First-principles data

A vanadium-on-Lu antisite in scheelite lutetium orthovanadate (under the most favorable growth conditions for the defect) was studied in r2SCAN with HSE06 band edges (remark: further charges may be stable), where its formation energy with Fermi level at valence band top (charge 0) equals 1.37 eV and its formation energy with Fermi level at valence band top (charge -1) equals 4.65 eV.
TiFePtGa (F-43m) was studied in r2SCAN, where its electrons per atom (filled shells, Ti 3d) equals 2.9, its band centre from the Fermi level (filled shells, Ti 3d) equals -2.43 eV, its electrons per atom (filled shells, Fe 3d) equals 6.9, its band centre from the Fermi level (filled shells, Fe 3d) equals -1.77 eV, its electrons per atom (filled shells, Pt 5d) equals 8.9 and its band centre from the Fermi level (filled shells, Pt 5d) equals -4.48 eV.
Within HSE06 + SOC, electrons in wurtzite-derived Mg2SbN3 (Cmc21) is found to have a Seebeck coefficient at 900 K (doping 1e+18 per cm³) of -459 μV/K, a Seebeck coefficient at 900 K (doping 1e+19 per cm³) of -265 μV/K and a Seebeck coefficient at 900 K (doping 1e+20 per cm³) of -104 μV/K.
Hf3Zr2NbN6 (C2/m) was studied in r2SCAN, where its daylight through a 10 nm film equals 42 %, its width of hyperbolic range equals 0.00 eV and its mean interband ε2 from 800 to 2500 nm equals 63.
Within r2SCAN, Ti2V3Co (R-3m) is found to have an interband ε2 (3 eV) of 20 and an interband ε2 (5 eV) of 8.9.
AlInGa4PAs5 (Pmm2) was studied in GFN1-xTB (tight binding), where its bulk modulus equals 62 GPa.
ordered In1.5Ga1.5AsBi2 (Pmm2) was studied in EV93, where its density of states within about 0.4 eV of the Fermi level equals 0.094 states/eV per atom.
Within r2SCAN, TaFe2C (I4/mmm) is found to have a density of 10.64 g/cm³, an energy above competing phases of 119 meV/atom, a cohesive energy of 6.45 eV/atom and a states at Fermi level of 0.46 per eV per atom.
Within r2SCAN, the 4f core orbital of tantalum in D03 TaW3 (reference: tantalum, in space group 229) is found to have a binding energy from the Fermi level of 21.97 eV, a binding energy shift of 0.37 eV, an initial state part of the shift of 0.09 eV and a screening part of the shift of 0.27 eV.
PbCdSSe (R-3m) was studied in PET-MAD-S 1.6 (machine-learned potential), where its volume equals 24.6 Å³/atom.
La4Pd12Ga (Im-3m) was studied in r2SCAN, where its reflectance (450 nm) equals 49 %, its reflectance (550 nm) equals 47 %, its reflectance (633 nm) equals 44 % and its reflectance (650 nm) equals 44 %.
Within r2SCAN with HSE06 band edges, interstitial B in LiBO2 (I-42d) (remark: further charges may be stable) is found to have a unpaired electrons (charge +3) of 0.00, a unpaired electrons (charge +1) of 0.00, a unpaired electrons (charge -1) of 0.00 and a unpaired electrons (charge -3) of 0.00.
CaMg2Ga2 (I4/mmm) was studied in r2SCAN, where its resistivity times mean free path along worst axis equals 16.1 ×10⁻¹⁶ Ω m².
Within Slack's formula on r2SCAN's elastic constants, La3GaO6 (Cmc21) is found to have a lattice thermal conductivity at 300 K by Slack's formula of 2.5 W/(m K).
ordered HgGeAs1.5P0.5 (C2) was studied in HSE06, where its formation energy equals -0.02 eV/atom.
Mn2Co5GeB2 (P4/mbm) was studied in r2SCAN + SOC, where its orbital moments (spins along c, Ge) equals 0.003 μB and its orbital moments (spins along a, Ge) equals 0.001 μB.